{"compound": "perovskite HgMnO3", "method": "r2SCAN meta-GGA", "magnetic moment [μB per formula unit]": 0.00}
{"compound": "Cs2BiBS4", "space_group": "C2/m", "method": "r2SCAN meta-GGA", "magnetic moment [μB/formula unit]": 0.00}
{"compound": "Ni2PtIrO8", "space_group": "Cmmm", "method": "r2SCAN meta-GGA", "magnetic moment [μB per formula unit]": 0.00}
{"compound": "rhombohedral Tl4BS3Br", "space_group": "R3m", "method": "r2SCAN meta-GGA", "total spin moment [μB per formula unit]": 0.00}
{"compound": "Heusler Co2TiSn", "space_group": "Fm-3m", "method": "vdW-DF2", "magnetic moment [μB per formula unit]": 2.0}
{"compound": "U2Co2Al", "space_group": "P4/mbm", "method": "r2SCAN meta-GGA", "magnetic moment [μB per formula unit]": 3.08}
{"compound": "spinel MgV2O4", "space_group": "Fd-3m", "method": "r2SCAN meta-GGA", "remark": "the magnetic order is undecided", "net moment m per formula unit [μB]": 0.00}
{"compound": "tetragonal K3Ir2Zn7", "space_group": "I4/mmm", "method": "r²SCAN+rVV10", "total spin moment [μB per formula unit]": 0.00}
{"compound": "orthorhombic CsRb2(BH4)3", "space_group": "Imm2", "method": "PBE0", "magnetic moment [μB/formula unit]": 0.00}
{"compound": "orthorhombic Sr3Ag2Ge3", "space_group": "Cmcm", "method": "r2SCAN meta-GGA", "total spin moment [μB/formula unit]": 0.00}
{"compound": "ZrRhSi", "space_group": "Pnma", "method": "r2SCAN meta-GGA", "total spin moment [μB per formula unit]": 0.00}
{"compound": "rhombohedral Cs2NiO2", "space_group": "R-3m", "method": "r2SCAN meta-GGA", "remark": "the magnetic order is undecided", "magnetic moment [μB per formula unit]": 2.0}
{"compound": "orthorhombic Ca2CeO4", "space_group": "Pbam", "method": "r2SCAN meta-GGA", "net magnetic moment [μB per formula unit]": 0.00}
{"compound": "hexagonal Nb3SbS6", "space_group": "P-62m", "method": "r2SCAN meta-GGA", "net magnetic moment [μB per formula unit]": 0.00}
{"compound": "orthorhombic PbNbS3", "space_group": "Pma2", "method": "r2SCAN meta-GGA", "magnetic moment per formula unit [μB]": 0.00}
{"compound": "monoclinic CrPSe3", "space_group": "P2_1/m", "method": "r²SCAN+rVV10", "magnetic moment [μB per formula unit]": 3.0}
{"compound": "TlAgHgTe2", "space_group": "Pnma", "method": "r²SCAN+rVV10", "magnetic moment [μB/formula unit]": 0.00}
{"compound": "chalcopyrite BeSnAs2", "method": "HSE06 hybrid DFT", "net magnetic moment [μB per formula unit]": 0.00}
{"compound": "cubic dipotassium hexachlororhenate", "method": "r²SCAN+rVV10", "magnetic moment per formula unit [μB]": 0.00}
{"compound": "triclinic PdW8O23", "space_group": "P1", "method": "HSE06 hybrid DFT", "magnetic moment [μB per formula unit]": 0.00}
{"compound": "monoclinic NaCrF4", "space_group": "P2_1/c", "method": "r²SCAN+U", "magnetic moment [μB per formula unit]": 0.00}
{"compound": "trigonal Ca2Gd", "space_group": "P-3m1", "method": "DFT (PBE)", "total magnetization [μB per formula unit]": 0.00}
{"compound": "CuPtS2", "space_group": "P42/m", "method": "r²SCAN+rVV10", "remark": "the magnetic order is undecided", "total spin moment [μB/formula unit]": 0.00}
{"compound": "orthorhombic Cs2K2Mg3F10", "space_group": "Cmce", "method": "r²SCAN+rVV10", "net moment per formula unit [μB]": 0.00}